DFT (r2SCAN) predicts that Mg2MnIn3S8 (#12) has a heat of formation of -1.04 eV atom⁻¹.
r2SCAN+rVV10 predicts that NiMoO3 (#148) (biaxially strained by +1% in the (0001) plane) has an atomic volume of 10.2 Å³/atom.
DFT (r2SCAN) predicts that TiNbCP (#186) has an elastic constant C11 of 368 GPa, an elastic constant C12 of 116 GPa, an elastic constant C13 of 143 GPa, an elastic constant C33 of 408 GPa and an elastic constant C44 of 199 GPa.
PET-OMAD-S (machine-learned potential) gives the (110) surface of IrPtSi (F-43m) (8.0 Å film) a surface formation energy of 2.30 J m⁻².
hybrid DFT (HSE06) gives SrCu2O2 (I41/amd) (-2% biaxial strain in the (100) plane) a calculated direct band gap of 3.207 eV, a hole effective mass mh* harmonically averaged over directions of 0.839 m₀, an elastic strain energy of 6.722 meV atom⁻¹ and an avg. in-plane stress (+ = tension) of -3.693 GPa. Measurements on SrCu2O2 (I41/amd) find a band gap of 3.2 eV (p-type).
G₀W₀@r2SCAN gives CaMgGeO4 (Pnma) an offset of the lowest direct bandgap above the fundamental bandgap in one-shot GW before excitonic corrections of 0.02 eV.
r2SCAN+rVV10 gives SrAl2Po4 (Cccm) an electric field gradient Vzz at Sr of 1.83 ×10²¹ V/m², a (Vxx − Vyy)/Vzz at the Sr site of 0.63, a size of the Sr NMR quadrupolar coupling CQ of 13.5 MHz, a highest nuclear quadrupole resonance frequency of strontium of 2.18 MHz, an electric field gradient Vzz at Al of -0.127 ×10²¹ V/m² and a (Vxx − Vyy)/Vzz at the Al site of 0.93.
r2SCAN+rVV10 gives Tl3Y2NpS6 (#12) a separation of the two highest valence bands in the VBM spin channel of 0.00 eV.